{"compound": "tetragonal intermetallic Sc₄In", "space_group": "I4/mmm", "method": "r2SCAN", "colour parameter L*": 74, "colour parameter a*": 1, "CIELAB b*": -1, "chroma C*": 1}
{"compound": "tetragonal barium yttrium tantalate", "system": "Y-on-Ba antisite defect", "method": "r2SCAN with HSE06 band edges", "remark": "further charges may be stable", "PL FWHM (300 K, hole capture, initial charge 0) [eV]": 0.63}
{"compound": "orthorhombic intermetallic CoNiPt₂", "space_group": "Pmmm", "system": "SL with (m, n) = (2, 2)", "method": "PBEsol", "mass per unit volume [g/cm3]": 16.37, "average distance from each atom to its closest neighbor [Å]": 2.611, "unit cell dimension a [Å]": 2.669, "b lattice parameter [Å]": 3.615, "c [Å]": 10.68, "mean separation ⟨d⟩ between nickel and its 12 closest neighbors [Å]": 2.633}
{"compound": "tetragonal intermetallic MgTi₂Pd₃", "space_group": "P4/mmm", "method": "r2SCAN", "⟨q_Bader⟩(Mg) [e]": 1.56, "⟨q_Bader⟩(Ti) [e]": 1.31, "⟨q_Bader⟩(Pd) [e]": -1.40}
{"compound": "VCrMnGe", "space_group": "F-43m", "system": "-2.4% uniaxial strain along [110]", "method": "r2SCAN", "remark": "doubtful", "DOS near EF (about ±0.2 eV) [states/eV per atom]": 0.527, "avg. Fermi velocity vF [10⁵ m/s]": 2.479, "spin polarization near the Fermi level [%]": -99.40, "largest atomic spin magnetic moment [μ_B]": 1.822, "strain energy Es [meV per atom]": 5.445, "σ_uniaxial (tensile > 0) [GPa]": -5.929}
{"compound": "hexagonal intermetallic Sc₂RuAl₃", "space_group": "P6₃/mmc", "method": "r2SCAN", "magnitude of CQ(Ru) [MHz]": 15.6, "highest-frequency Ru NQR line [MHz]": 4.69, "electric field gradient Vzz at Al [×10²¹ V/m²]": -2.09, "asymmetry parameter of the electric field gradient at Al": 0.57, "magnitude of CQ(Al) [MHz]": 7.39, "highest-frequency Al NQR line [MHz]": 2.10}
{"compound": "tetragonal intermetallic Mn₃Pd₄Al", "space_group": "I4/mmm", "method": "r2SCAN + SOC", "magnetocrystalline anisotropy K [MJ/m³]": -0.54, "magnetic anisotropy energy (MAE) [meV per magnetic atom]": -0.13, "spin magnetization [T]": 0.45}
{"compound": "orthorhombic magnesium cadmium telluride (MgCdTe₂)", "space_group": "Pmc2₁", "system": "Te-on-Cd antisite defect", "method": "r2SCAN+rVV10 with HSE06 band edges", "no-phonon line energy for hole trapping by the defect in charge state -2 [eV]": 1.48, "Franck–Condon relaxation energy on hole trapping by the -2 charge state [eV]": 0.35, "mean phonon energy ħω for hole capture at q = -2 [meV]": 16, "classical barrier for nonradiative hole capture in charge state -2 [eV]": 0.90, "luminescence peak if a centre of charge -2 captures a hole radiatively [eV]": 1.13, "PL FWHM (300 K, hole capture, initial charge -2) [eV]": 0.32}
{"compound": "tetragonal CuAlO₂ (copper aluminum oxide)", "space_group": "I4̄m2", "method": "HSE06", "net magnetization [μB per atom]": 0.00}
{"compound": "rhombohedral NiSiO₃ (nickel metasilicate)", "space_group": "R3c", "method": "r2SCAN", "harmonic average of the effective mass of holes over crystal directions [m_0]": 2.421, "largest atomic spin magnetic moment [μ_B]": 1.656}
{"compound": "rhombohedral Al₃In₂As₃P₂", "space_group": "R3m", "system": "external pressure of 4.5 GPa", "method": "HSE06", "theoretical VBM–CBM gap [eV]": 2.04}
{"compound": "FePO4", "space_group": "Cmcm", "system": "neutral P vacancy, P-rich", "method": "r2SCAN+U", "formation enthalpy [eV]": 11.76}
{"compound": "orthorhombic intermetallic Sc₅ZrRh₆ (010)", "space_group": "Cmmm", "system": "13.5 Å thick film", "method": "HSE06", "theoretical VBM–CBM gap [eV]": 0.00}
{"compound": "monoclinic C₆H₆CuN₂O₄", "space_group": "C2/c", "method": "r2SCAN+rVV10", "average Bader volume of Cu [Å^3]": 9.2, "average Bader volume of C [Å^3]": 8.5, "average Bader volume of O [Å^3]": 15.2, "average Bader volume of N [Å^3]": 12.9, "average Bader volume of H [Å^3]": 5.0}
{"compound": "tetragonal scandium niobium vanadium silicide (Sc₄NbV₃Si₄)", "space_group": "I4̄2m", "method": "AM05", "DOS near EF (about ±0.4 eV) [states/eV per atom]": 0.860, "spin polarization near the Fermi level [%]": 0.14, "largest atomic spin magnetic moment [μ_B]": 0.055}
{"compound": "monoclinic GeSi₂ (100)", "space_group": "P2₁/m", "system": "H-terminated 11.0 Å slab", "method": "r2SCAN+rVV10", "E_surf with the bulk solid and H₂ molecules as reference states [J/m^2]": 0.752}
{"compound": "Cs2TeI6", "space_group": "Fm-3m", "system": "on the r2SCAN+rVV10 structure", "method": "LC-ωPBE", "theoretical Eg (direct) [eV]": 5.86}
{"compound": "hexagonal InHf₄C₂Te", "space_group": "P6̄m2", "method": "r2SCAN", "electric field gradient Vzz at In [×10²¹ V/m²]": -27.2, "asymmetry parameter of the electric field gradient at In": 0.00, "magnitude of CQ(In) [MHz]": 507, "highest-frequency In NQR line [MHz]": 84.5, "electric field gradient Vzz at C [×10²¹ V/m²]": 0.13, "asymmetry parameter of the electric field gradient at C": 0.00}
{"compound": "cubic intermetallic NiIrZnGa", "space_group": "F4̄3m", "method": "r2SCAN", "elastic constant C11 [GPa]": 201, "elastic constant C12 [GPa]": 201, "elastic constant C44 [GPa]": 100}
{"compound": "monoclinic scandium zirconium oxide (Sc₃ZrO₆)", "space_group": "P2₁/m", "method": "r2SCAN", "shear elastic modulus [GPa]": 94.8, "elastic modulus [GPa]": 246, "Poisson's coefficient ν": 0.30, "mass per unit volume [g/cm3]": 4.83, "bulk modulus [GPa]": 200, "universal anisotropy index A^U": 0.28}
{"compound": "orthorhombic intermetallic V₁₁Al", "space_group": "Immm", "method": "r2SCAN", "vanadium 3d occupation number per atom": 4.0, "vanadium 3d band centre (filled states only, Fermi level at zero) [eV]": -1.57, "aluminum 3p occupation number per atom": 2.7, "aluminum 3p band centre (filled states only, Fermi level at zero) [eV]": -2.75}
{"compound": "monoclinic Zn(HSO₄)₂ (zinc hydrogen sulfate)", "space_group": "P2₁/c", "method": "r2SCAN", "wavenumber ν̃ of the most intense IR line [cm-1]": 3184, "intensity of the strongest IR band [km/mol]": 3304, "total infrared absorption intensity [km/mol]": 11251, "highest polar LO phonon frequency [cm-1]": 3272}
{"compound": "AgInSiSe4", "space_group": "I-4", "system": "at 300 K", "method": "r2SCAN+rVV10", "phonon frequency at which cumulative κ_lat reaches 50% of the total [cm-1]": 26, "phonon frequency at which cumulative κ_lat reaches 90% of the total [cm-1]": 51}
{"compound": "monoclinic Bi₂Ba₂O₂Te₂S", "space_group": "C2/m", "method": "PBEsol", "remark": "doubtful", "static k value": 36.9}